At the DFT (LDA) level, L12 NbRu3 [Pm-3m] shows a volume of the conventional unit cell of 56.09 Å³ and a number of atoms in the cell of 4.
At the r2SCAN+U level, K8Ni2Mo3O16 [P1, no. 1] shows a unit cell volume (29 atoms) of 552.5 Å³.